{"compound": "tetragonal YSi2", "space_group": "I41/amd, No. 141", "system": "keeping the USi2 lattice", "method": "TM", "density of electronic states g(E) within roughly 0.2 eV on either side of the Fermi level [states/eV per atom]": 0.424}
{"compound": "crystalline Ti3NbN4/a-HfSiO4 stack, with 4.5 interfacial O atoms per nm²", "method": "r²SCAN", "remark": "a learned potential made the glass", "Φ_m,vac (separated metal slab) [eV]": 5.861}
{"compound": "trigonal RbKTcCl6", "space_group": "P-31c, No. 163", "method": "r2SCAN+rVV10", "convex hull distance ΔE_hull [meV/atom]": 93, "cohesion energy [eV atom⁻¹]": 3.45, "density [g/cm³]": 2.58}
{"compound": "hexagonal KNiCl3", "space_group": "P63cm, No. 185", "method": "r2SCAN+U", "magnetization M [μ_B/atom]": 0.00}
{"compound": "monoclinic Y2GaTe", "space_group": "C2/c, No. 15", "system": "Al dopant on a Ga site, site fraction 1/10", "method": "r2SCAN+SOC", "remark": "doubtful: it includes the strain energy of another functional's geometry", "ΔE_sub [eV]": 0.49}
{"compound": "triclinic C15H17AgN2O2S", "space_group": "P-1, No. 2", "method": "r2SCAN+rVV10", "avg. Bader vol. (Ag) [Å³]": 26.2, "avg. Bader vol. (C) [Å³]": 10.0, "avg. Bader vol. (O) [Å³]": 17.0, "avg. Bader vol. (N) [Å³]": 12.6, "avg. Bader vol. (H) [Å³]": 6.5, "avg. Bader vol. (S) [Å³]": 5.6}
{"compound": "tetragonal CrRh6Cu", "space_group": "P4/mmm, No. 123", "method": "r²SCAN", "Cr-3d N(E_F) per eV per Cr atom": 0.84, "Rh-4d N(E_F) per eV per Rh atom": 1.06, "Cu-3d N(E_F) per eV per Cu atom": 0.38}
{"compound": "tetragonal Hf4CoCu", "space_group": "P4/mmm, No. 123", "method": "r²SCAN", "CIELAB lightness L*": 78, "CIE 1976 a* coordinate": 1, "CIE b*": 1, "colour coordinate C* (CIELAB)": 1}
{"compound": "ScAl7N8", "space_group": "Cm", "system": "Sc on Al's site, site 2a at 0.09 0 0.67, in the growth that favours it most", "method": "r2SCAN with HSE06 band edges", "formation energy for E_F in the middle of the band gap [eV]": 0.99}
{"compound": "L12 Fe3Pt", "space_group": "Pm-3m", "method": "GGA-PBEsol", "formation enthalpy [eV atom⁻¹]": -0.01}
{"compound": "tetragonal LaSbTe", "space_group": "P4/nmm, No. 129", "method": "r2SCAN+rVV10", "interband ε_2 at 0.5 eV": 6.0, "interband ε_2 at 0.75 eV": 8.3, "interband ε_2 at 1 eV": 14, "interband ε_2 at 1.25 eV": 7.7, "interband ε_2 at 1.5 eV": 5.1, "interband ε_2 at 2 eV": 3.8}
{"compound": "monoclinic Ti6AlGa2N3", "space_group": "C2/m, No. 12", "system": "C2/m-ordered, unlike-pair fraction 33%", "method": "GGA-PBEsol", "volume per atom [Å³ per atom]": 12.8}